First-principles data

With r2SCAN meta-GGA, we obtain for MoMn₂Pt₉ [P4/mmm, no. 123] a magnetic moment per atom of 0.88 μB per atom.
With r2SCAN meta-GGA, we obtain for WFe4 [Fmmm] a magnetic moment per atom of 1.81 μB per atom.
Calculations on NdThCo₄ [Pmmm, no. 47] with r2SCAN meta-GGA (remark: 4f moments left out) yield a magnetic moment per atom of 0.00 μB per atom.
Calculations on LiBe₂GaSe₄ [I4̄2m, no. 121] with r2SCAN+rVV10 yield a magnetic moment per atom of 0.00 μB per atom.
With r2SCAN+U+rVV10, we obtain for Ag₂MnI₄ [P4̄2m, no. 111] a magnetic moment per atom of 0.00 μB per atom.
With DFT-LDA, we obtain for FeCo₃Pd₃ [Imm2, no. 44] (at 4 GPa) a magnetic moment per atom of 1.27 μB per atom.
With r2SCAN+U, we obtain for CsCuAlF₆ [Pnma, no. 62] a magnetic moment per atom of 0.00 μB per atom.
With r2SCAN meta-GGA, we obtain for Ti₄Co₈Sn₃Si [R3̄m, no. 166] (using the Mn₄Co₈Sn₃Si cell parameters) a magnetic moment per atom of 0.50 μB per atom.
Calculations on BaAu₂SiTe₄ [I222, no. 23] with r2SCAN+rVV10 yield a magnetic moment per atom of 0.00 μB per atom.
Calculations on Ba₂FeWO₆ [R3̄m, no. 166] with r2SCAN+U yield a magnetic moment per atom of 0.00 μB per atom.
With r2SCAN meta-GGA, we obtain for Ti₅VRh₆ [Immm, no. 71] a magnetic moment per atom of 0.00 μB per atom.
With r2SCAN meta-GGA, we obtain for La₂Mn₂Ge₂N [C2/m, no. 12] a magnetic moment per atom of 0.00 μB per atom.
Calculations on Sr₂NiPoO₆ [C2/m, no. 12] with r2SCAN+U yield a magnetic moment per atom of 0.00 μB per atom.
With r2SCAN+U, we obtain for GdCu6O8Cl [Fm-3m] (remark: the magnetic order is undecided) a magnetic moment per atom of 0.19 μB per atom.
Calculations on Cd₃Zr₂O₇ [Cmc2₁, no. 36] with r2SCAN meta-GGA yield a magnetic moment per atom of 0.00 μB per atom.
Calculations on ScAlP [I4/mmm, no. 139] with r2SCAN+rVV10 yield a magnetic moment per atom of 0.00 μB per atom.